Simulation summary

[r²SCAN] rhombohedral Ag₆CdF₁₂ (R3̄, rhombohedral): decomposition energy per F₂ released = 3.33 eV per molecule, first-stage gravimetric F₂ release capacity = 3.8 %